Computed values

HSE06 predicts that Zn2Sn3O8 in C2/m has a calculated VBM–CBM gap of 3.1 eV.
r²SCAN+U gives Cs1 F6 Fe3 O6 Se2 in P-3m1 a magnetization M of 0.3 Bohr magnetons per atom.
PBEsol predicts that Rh1 Te3 Y4 in Cmmm has an atomic volume of 27 A^3/atom.
r2SCAN predicts that Sc3Mg12Zr in P4/mmm has a volume-normalized absorption cross section of a small nanosphere in water (400–700 nm) of 19 μm²/μm³ and a volume-normalized absorption cross section of a small nanosphere in water (700–1350 nm) of 5.7 μm²/μm³.
r2SCAN predicts that Ba1 O8 Te1 V2 in P21/c has an electron effective mass m* of 30.00 mₑ.
r²SCAN+U and HSE06 gives Mn3 O8 P2 in P21/c a static dielectric constant of 10.
LDA predicts that Pd1 Sb2 Sn1 in Cmmm (remark: without LO-TO splitting) has a maximum zone-center phonon frequency (no LO-TO splitting) of 191 cm^-1.
r²SCAN+U predicts that MnWO4 in I-4m2 has a Mn-site μ_spin magnitude (incl. SOC) of 4.14 μB.
r2SCAN gives Cl1 H2 N3 Sr6 in P-3m1 an enthalpy of formation of -1.1 eV/atom.
r²SCAN+rVV10 predicts that Br5 Cl1 Cs2 Re1 in I4mm has a Néel temperature TN of 9.5 K, a mean-field ordering temperature of 24 K, a Weiss constant θ of -60 K, a magnon bandwidth W of 7.2 meV and a largest spin-wave velocity of 5.8 km/s.
r2SCAN predicts that Cr1 Pt8 in I4/mmm has a shear modulus of 73.3 GPa, a Young modulus of 201 GPa, a lateral contraction ratio ν of 0.37, a mass density of 19.8 g/cc, a bulk modulus under hydrostatic loading of 258 GPa and a universal anisotropy index A^U of 0.17.
r2SCAN predicts that I1 Na1 O2 Sr2 in R-3m has an enthalpy of formation of -2.3 eV/atom.